Ta₄O₅ (I4/m, no. 87) by RPA@r²SCAN → formation energy -1.85 eV/atom